Computed values

HgCr₂Se₃S (Imm2)
functional: r2SCAN
unit-cell volume (Z = 4): 611.2 Å³

Mg₂CdZn₂Se₅ (Imm2)
functional: r2SCAN+rVV10
unit-cell volume: 499.0 Å³
number of formula units Z: 2
volume per atom: 24.95 Å³

BaBeO₂ (R3̄c)
functional: r2SCAN
unit-cell volume (hexagonal axes, 72 atoms): 1098 Å³

BaSc₂P₂ (I4/mmm)
functional: r2SCAN+rVV10
unit-cell volume: 250.8 Å³
number of formula units Z: 2
volume per atom: 25.08 Å³

InPtSi (Pnma)
functional: TM
unit-cell volume: 209.3 Å³
number of formula units Z: 4
volume per atom: 17.44 Å³

La₂NiPtN (P4/mmm)
functional: r2SCAN
unit-cell volume (Z = 1): 98.50 Å³

wulfenite (PbMoO₄)
functional: HSE06
unit-cell volume: 363.4 Å³
number of atoms in the cell: 24

SnGe₃ (R3m)
functional: PBEsol
unit-cell volume (hexagonal axes): 309.2 Å³
number of formula units Z: 3

Rb2PbGe2S6 (C2/c)
functional: r2SCAN+rVV10
unit-cell volume: 1232 Å³
number of formula units Z: 4

Zr₂NbB₆ (R3̄m)
functional: PET-OMat-S (machine-learned potential)
unit-cell volume (hexagonal axes): 268.7 Å³
number of atoms in the cell: 27

Cs₂Hg₃Se₄ (Ibam)
functional: r2SCAN+rVV10
unit-cell volume (36 atoms): 1157 Å³
volume per atom: 32.15 Å³

C₁₁H₁₁N₃S₂ (P1̄)
functional: r2SCAN+rVV10
unit-cell volume (Z = 2): 548.6 Å³